Computed values

compound	method	binding energy E<sub>b</sub> [eV]
H2O on MgO(001) at +0.5% strain	PySCF (PBE0-D3 in an embedded cluster)	0.607